At the r2SCAN meta-GGA level, EuPdGe3 [I4mm, no. 107] (remark: metallic, and in good metals electrons carry most of the heat) shows a bulk over shear modulus of 2.71, a longitudinal sound speed of 4.03 km/s, a transverse sound speed of 2.01 km/s, a mean sound speed of 2.25 km/s, a Debye temperature of 246 K and a minimum lattice thermal conductivity of 0.61 W/(m K).

At the r2SCAN meta-GGA level, Y3Rh2In4 [P-6] (remark: metallic, and in good metals electrons carry most of the heat) shows a bulk over shear modulus of 2.35, a longitudinal sound speed of 4.26 km/s, a transverse sound speed of 2.22 km/s, a mean sound speed of 2.48 km/s, a Debye temperature of 262 K and a minimum lattice thermal conductivity of 0.61 W/(m K).

According to r2SCAN meta-GGA, CaPd4Sb2 [P42/mnm, no. 136] (remark: metallic, and in good metals electrons carry most of the heat) has a bulk over shear modulus of 3.57, a longitudinal sound speed of 4.21 km/s, a transverse sound speed of 1.90 km/s, a mean sound speed of 2.15 km/s, a Debye temperature of 237 K and a minimum lattice thermal conductivity of 0.61 W/(m K).

According to r2SCAN meta-GGA, Sr4Mg3Ag [P4/mmm] (remark: metallic, and in good metals electrons carry most of the heat) has a bulk over shear modulus of 1.93, a longitudinal sound speed of 3.48 km/s, a transverse sound speed of 1.93 km/s, a mean sound speed of 2.14 km/s, a Debye temperature of 195 K and a minimum lattice thermal conductivity of 0.38 W/(m K).

At the r2SCAN meta-GGA level, Zn3Sn [P-1, no. 2] (remark: metallic, and in good metals electrons carry most of the heat) shows a bulk over shear modulus of 1.99, a longitudinal sound speed of 3.78 km/s, a transverse sound speed of 2.07 km/s, a mean sound speed of 2.31 km/s, a Debye temperature of 257 K and a minimum lattice thermal conductivity of 0.61 W/(m K).

At the r2SCAN meta-GGA level, PtCu2Zn5 [I4/mmm] (remark: metallic, and in good metals electrons carry most of the heat) shows a bulk over shear modulus of 3.99, a longitudinal sound speed of 4.30 km/s, a transverse sound speed of 1.86 km/s, a mean sound speed of 2.11 km/s, a Debye temperature of 265 K and a minimum lattice thermal conductivity of 0.80 W/(m K).

At the r2SCAN meta-GGA level, ScHfZrAl [Pmmm] (remark: metallic, and in good metals electrons carry most of the heat) shows a bulk over shear modulus of 1.74, a longitudinal sound speed of 4.88 km/s, a transverse sound speed of 2.78 km/s, a mean sound speed of 3.09 km/s, a Debye temperature of 335 K and a minimum lattice thermal conductivity of 0.77 W/(m K).

According to r2SCAN meta-GGA, LaAg4 [I4/mmm, no. 139] (remark: metallic, and in good metals electrons carry most of the heat) has a bulk over shear modulus of 4.95, a longitudinal sound speed of 3.36 km/s, a transverse sound speed of 1.34 km/s, a mean sound speed of 1.52 km/s, a Debye temperature of 161 K and a minimum lattice thermal conductivity of 0.43 W/(m K).

According to r2SCAN meta-GGA, Mg4Zn3 [P6/mmm, no. 191] (remark: metallic, and in good metals electrons carry most of the heat) has a bulk over shear modulus of 1.84, a longitudinal sound speed of 5.03 km/s, a transverse sound speed of 2.83 km/s, a mean sound speed of 3.15 km/s, a Debye temperature of 355 K and a minimum lattice thermal conductivity of 0.86 W/(m K).

At the r2SCAN meta-GGA level, YFeCuSi2 [I-4m2, no. 119] (remark: metallic, and in good metals electrons carry most of the heat) shows a bulk over shear modulus of 1.53, a longitudinal sound speed of 6.38 km/s, a transverse sound speed of 3.77 km/s, a mean sound speed of 4.18 km/s, a Debye temperature of 498 K and a minimum lattice thermal conductivity of 1.2 W/(m K).

At the r2SCAN meta-GGA level, Sr8Rh5 [Pm-3m] (remark: metallic, and in good metals electrons carry most of the heat) shows a bulk over shear modulus of 2.71, a longitudinal sound speed of 3.27 km/s, a transverse sound speed of 1.62 km/s, a mean sound speed of 1.82 km/s, a Debye temperature of 176 K and a minimum lattice thermal conductivity of 0.38 W/(m K).

At the r2SCAN meta-GGA level, KVP2S7 [C2, no. 5] shows a bulk over shear modulus of 1.78, a longitudinal sound speed of 3.87 km/s, a transverse sound speed of 2.20 km/s, a mean sound speed of 2.44 km/s, a Debye temperature of 251 K and a minimum lattice thermal conductivity of 0.55 W/(m K).